DFT results

compound, symmetry, functional, result
Ga2Cu2S3Se, No. 160, r²SCAN+D3(BJ), volume of the conventional unit cell (hexagonal axes) 470.9 Å³; number of atoms in the cell 24
CdF2, No. 152, PBEsol+D3(BJ), volume of the conventional unit cell 113.4 Å³; number of atoms in the cell 9
In2Ba3As2P2, No. 5, r²SCAN+D4, volume of the conventional unit cell (Z = 4) 1123 Å³; volume per atom 31.20 Å³
La6As2P3S, No. 12, r²SCAN+rVV10, volume of the conventional unit cell 668.6 Å³; number of atoms in the cell 24
MoW2TaSi8, No. 10, LDA, volume of the conventional unit cell (Z = 1) 160.5 Å³
LaOs4Sb12, Im-3, optB88-vdW, volume of the conventional unit cell 841.8 Å³; number of formula units Z 2
MoV7Nb3Hf, No. 160, r2SCAN, "volume of the conventional unit cell (hexagonal axes, 36 atoms) 559.8 Å³"
SnSr4P, No. 123, MS2, volume of the conventional unit cell 221.8 Å³; number of formula units Z 1
Bi2Ag3Rb3, No. 166, r²SCAN+rVV10, "volume of the conventional unit cell (hexagonal axes, Z = 3) 813.8 Å³"
Hg2CuTe3, No. 44, r²SCAN+rVV10, volume of the conventional unit cell 368.2 Å³; number of atoms in the cell 12
AlGaIn6N8, No. 6, GFN1-xTB (tight binding), volume of the conventional unit cell (16 atoms) 257.8 Å³
MgGe(PO4)2, C2/m, r2SCAN, volume of the conventional unit cell 251.0 Å³; number of formula units Z 2
Sn2K2O3, No. 166, HSE06+D3, "volume of the conventional unit cell (hexagonal axes, 21 atoms) 424.0 Å³"
SnAlLiSe4, No. 82, HSE06, volume of the conventional unit cell 376.0 Å³; number of formula units Z 2
Bi4GeTe7, No. 164, PBEsol, volume of the conventional unit cell (Z = 1) 386.5 Å³; volume per atom 32.21 Å³
ZnGeO2, No. 129, LDA, volume of the conventional unit cell (Z = 2) 112.5 Å³